Compound & Symmetry & Functional & Remark & Result \\
\hline
LiCu$_{11}$Nb$_4$Te$_{16}$ & I$\bar{4}$2m & HSEsol & - & conventional cell volume (Z = 2) 1678 Å³ \\
TiRuWN$_3$ & Pm & MACE-MPA-0 (machine-learned potential) & - & conventional cell volume (12 atoms) 121.4 Å³ \\
FeOCl & Pca2$_1$ & r2SCAN+U & - & conventional cell volume 256.3 Å³; number of formula units Z 4 \\
Ruddlesden-Popper Sr$_2$SnO$_4$ & I4/mmm & HSEsol & - & conventional cell volume (Z = 2) 201.6 Å³; volume per atom 14.40 Å³ \\
K$_3$In$_5$Se$_8$ & P422 & r2SCAN+rVV10 & - & conventional cell volume (16 atoms) 443.2 Å³ \\
La$_2$C & R$\bar{3}$m & PET-OMAD-S (machine-learned potential) & doubtful: it relaxed to a cell whose proportions differ from the given one's by over 8% & conventional cell volume (hexagonal axes, 9 atoms) 234.0 Å³ \\
W2B & I4/mcm & r2SCAN+SOC & - & conventional cell volume 147.1 Å³; number of atoms in the cell 12 \\
Zr$_2$GaP & Cmcm & DFT-r2SCAN & - & conventional cell volume 303.4 Å³; number of formula units Z 4; volume per atom 18.96 Å³ \\
Cr$_2$PdNi$_3$P$_3$ & Amm2 & DFT-PBEsol & - & conventional cell volume 205.5 Å³; number of formula units Z 2 \\
PbGeO$_2$ & Cm & rev-vdW-DF2 & - & conventional cell volume 280.8 Å³; number of atoms in the cell 16 \\
Rb3AlSe3 & C2/m & r2SCAN+rVV10 & - & conventional cell volume (28 atoms) 965.7 Å³ \\
Bi$_2$SeSI$_2$ & Pmc2$_1$ & DFT-r2SCAN & - & conventional cell volume 408.7 Å³; number of atoms in the cell 12; volume per atom 34.06 Å³ \\